Computed values

According to r²SCAN, BaIr₂Cu in R3m (-3.6% (0001) biaxial strain, out-of-plane dimension fixed) has a density of states within about 0.2 eV of the Fermi energy of 0.919 states/eV per atom, a mean carrier speed at the Fermi energy of 2.816 10⁵ m/s, a strain energy of 75.27 meV per atom and a mean in-plane stress σ_∥ (positive = tensile) of -15.82 GPa.
According to HSE12s+SOC, W₂TiSi₂C₅ in R3m ([0001] axis strained uniaxially by +1%) has a density of states within about 0.2 eV of the Fermi energy of 0.277 states/eV per atom.
At the r²SCAN level, tetragonal Mn₃Ge in I4/mmm (remark: not the ground state; doubtful) shows a density of states within about 0.2 eV of the Fermi energy of 0.329 states/eV per atom.
At the GGA-PBEsol level, W2VMo in Fm-3m (on the lattice of Nb2VMo) shows a density of states within about 0.2 eV of the Fermi energy of 0.475 states/eV per atom and a mean carrier speed at the Fermi energy of 6.620 10⁵ m/s.
According to r²SCAN, PdPt₂AgO₆ in Cmmm (+1.6% (001) biaxial strain) has a density of states within about 0.2 eV of the Fermi energy of 0.394 states/eV per atom, a strain energy of 6.206 meV per atom and a mean in-plane stress σ_∥ (positive = tensile) of 5.437 GPa.
According to LDA, NiSi (nickel monosilicide) in Immm has a density of states within about 0.2 eV of the Fermi energy of 0.495 states/eV per atom and a mean carrier speed at the Fermi energy of 4.362 10⁵ m/s.
At the r2SCAN+SOC level, NiAs-type SnCu shows a density of states within about 0.2 eV of the Fermi energy of 0.319 states/eV per atom and a mean carrier speed at the Fermi energy of 11.75 10⁵ m/s.
According to LDA, MgTaZn₂ in Fm-3m has a density of states within about 0.2 eV of the Fermi energy of 0.882 states/eV per atom and a mean carrier speed at the Fermi energy of 3.153 10⁵ m/s.
At the HSE06 level, Hf₂V₃Pt in R-3m shows a density of states within about 0.2 eV of the Fermi energy of 0.621 states/eV per atom.
At the AM05 level, AuGe in P6₃/mmc shows a density of states within about 0.2 eV of the Fermi energy of 0.327 states/eV per atom, a mean carrier speed at the Fermi energy of 10.76 10⁵ m/s, a Drude plasma energy ħω_p averaged over directions of 7.469 eV, a bare in-plane plasma frequency ω_p,ab of 7.629 eV, a c-axis Drude plasma frequency of 7.138 eV and a product of resistivity and electron mean free path, averaged over directions of 9.928 10⁻¹⁶ Ω m².
At the r2SCAN+D3(BJ)-ATM level, HfZrZnIn in I4/mmm (pressurized to 5 GPa) shows a density of states within about 0.2 eV of the Fermi energy of 0.749 states/eV per atom.
According to HISS, BaMn₂Sn₂ in I4/mmm (applied [100]–[001] shear of +0.75%) has a density of states within about 0.2 eV of the Fermi energy of 0.109 states/eV per atom, a largest on-site spin moment of 4.649 Bohr magnetons, a strain energy of 0.188 meV per atom and a shear stress of 0.293 GPa.